{"compound": "Cs₂PbTe₂", "space_group": "Ibam", "system": "(001) biaxial strain, ε = -1.2%", "method": "GW (G0W0@r2SCAN)", "calculated energy band gap [eV]": 2.61}
{"compound": "RbSnAs", "space_group": "P63mc", "method": "HSE06", "calculated energy band gap [eV]": 0.76}